Calculated properties

## La3MnFeS7 (space group P63)
DFT (r2SCAN) results
u_rms of S along c at 298 K: 0.101 Å
r.m.s. amplitude of thermal vibration of S transverse to the c-axis at T = 298 K: 0.095 Å

## Sr2Zn3 (space group Immm, orthorhombic)
DFT (r2SCAN) results
elastic constant C11: 84.0 GPa
elastic constant C12: 30.9 GPa
elastic constant C13: 9.8 GPa
elastic constant C22: 34.8 GPa
elastic constant C23: 20.1 GPa
elastic constant C33: 64.2 GPa

## UCu4Al8 (space group I4/mmm)
DFT (r2SCAN) results
crystal density: 6.00 g/cm3
experiment: density = 6 g/cm³ (CeMn4Al8 type, X-ray)

## BaMg2As2 (10-11)/SiC (100) (F-43m), fit 2
r2SCAN+rVV10 with HSE06 band edges results
valence-band offset (BaMg2As2 minus SiC): -0.266 eV
conduction-band offset (BaMg2As2 minus SiC): -0.917 eV